MgCd<sub>2</sub>Zn<sub>2</sub>O<sub>5</sub> (space group C222<sub>1</sub>) / DFT-HSE06 / median optical transition energy E<sub>med</sub>: 8.744 eV
Ba<sub>2</sub>Y<sub>2</sub>O<sub>5</sub> (space group C2/m), same cell size and shape as Ba<sub>2</sub>Sc<sub>2</sub>O<sub>5</sub> / DFT-PBEsol / median optical transition energy E<sub>med</sub>: 8.473 eV
MgAsSe<sub>3</sub> (space group R-3) / HSE06+BSE / median optical transition energy E<sub>med</sub>: 5.287 eV
Cu<sub>2</sub>CdSiTe<sub>4</sub> (space group Aem2) / DFT-r2SCAN / median optical transition energy E<sub>med</sub>: 3.425 eV / configurational energy (I-42m ordering taken as zero): 23.69 meV/atom
GeO2 (space group Ama2) / mBJ / median optical transition energy E<sub>med</sub>: 13.49 eV